When Sn(SeO3)2 (R3) is calculated with r2SCAN+rVV10, the mean Bader atomic volume of tin is 9.9 Å^3, the mean Bader atomic volume of selenium is 15.6 Å^3 and the mean Bader atomic volume of oxygen is 14.7 Å^3. We ran r2SCAN with HSE06 band edges on an Al-site vacancy (VAl) in defect chalcopyrite HgAl2Se4 (Wyckoff site 2b, x = 0, y = 0, z = 0.5) (remark: further charges may be stable) and found that its charge-state transition level (2-/3-) referenced to the VBM is 1.92 eV and its charge-state transition level (2-/3-) under the CBM is 0.49 eV. We ran r²SCAN on La2RuCu2 (C2/m) and found that its plasma frequency is 2.54 eV, its root-mean-square Fermi velocity is 2.78 ×10⁵ m/s, its resistivity–mean free path product (ρλ) is 22.8 ×10⁻¹⁶ Ω m², its minimum unscreened plasma frequency is 2.25 eV, its plasma frequency along the direction where it is highest is 2.81 eV and its product of resistivity and electron mean free path along the most favourable axis is 18.2 ×10⁻¹⁶ Ω m². We ran r2SCAN with HSE06 band edges on N on O's site in geikielite (MgTiO3) (R-3) and found that its zero-phonon line for electron capture in charge state 0 is 3.02 eV. We ran r²SCAN on magnesium zinc selenide (MgZn3Se4) (I-42m, tetragonal) and found that its heat capacity per unit mass at 300 K is 0.352 J/g·K. We ran r²SCAN on Y3RhPt2ZnIn2 (Amm2, orthorhombic) and found that its reflection dip wavelength λ_dip is 560 nm and its dip reflectivity R_dip is 40 %. When Na15Pb4 intermetallic (I-43d, cubic) is calculated with r²SCAN, the number of electrons in occupied 6s states per Pb atom is 1.8, the occupied Pb 6s band center relative to the Fermi level is -7.88 eV, the number of electrons in occupied 6p states per Pb atom is 3.9 and the occupied Pb 6p band center relative to the Fermi level is -0.88 eV. We ran r²SCAN on Li4Yb3Si2N6 (C2/m, monoclinic) and found that its cell volume per atom is 11.1 Å^3/atom. We ran r2SCAN+rVV10 on lanthanum scandium telluride (La6ScTe8) (R-3, rhombohedral) and found that its number of electrons in occupied 5d states per La atom is 2.1, its number of electrons in occupied 4f states per La atom is 0.2, its occupied La 4f band center relative to the Fermi level is -2.36 eV, its number of electrons in occupied 3d states per Sc atom is 1.9, its occupied Sc 3d band center relative to the Fermi level is -2.46 eV and its number of electrons in occupied 5s states per Te atom is 1.6. When the (101) surface of Ir2NiSi (I4/mcm) (ending in Ir over NiSi) is calculated with r²SCAN, the WF is 5.11 eV. When cadmium rhodium neptunium oxide (Cd2RhNpO8) (Cmmm, orthorhombic) is calculated with r²SCAN, the m_e* along b is 48 m_0. When barium lanthanum sulfide (Ba2LaS3) (P-3m1, trigonal) is calculated with HSE06, the enthalpy of formation is -2.30 eV per atom.